{"compound": "hexagonal Co2Ge", "method": "r2SCAN", "remark": "elastically unstable", "density [g/cm³]": 9.16, "observed": "density 8.91 g/cm³ (hexagonal)"}
{"compound": "LiPd2Ag3", "space_group": "P4/mmm", "method": "r2SCAN+rVV10", "density [g/cm³]": 9.69, "energy above competing phases [meV/atom]": 72, "cohesive energy [eV/atom]": 3.44, "states at Fermi level [per eV per atom]": 0.20}
{"compound": "Rh2O3(II)-type Fe2O3", "space_group": "Pbcn", "method": "r2SCAN", "density [g/cm³]": 5.47, "energy above competing phases [meV/atom]": 66, "cohesive energy [eV/atom]": 5.19, "observed": "Fe2O3 (R-3c): cohesive energy 2403.8 kJ/mol (atomization enthalpy from thermochemical formation enthalpies); Fe2O3 (haematite, R-3c): density 5.2 g/cm³"}
{"compound": "galena (PbS)", "space_group": "Fm-3m, #225", "system": "uniaxially strained by +3% along [110]", "method": "r2SCAN+rVV10", "density [g/cm³]": 7.501, "mean distance to the nearest neighbour [Å]": 2.966, "shortest distance from S to its first shell of neighbours [Å]": 2.966, "longest distance from S to its first shell of neighbours [Å]": 2.990, "mean transverse strain [%]": -0.963, "observed": "unstrained PbS (galena, Fm-3m): density 7.58 g/cm³"}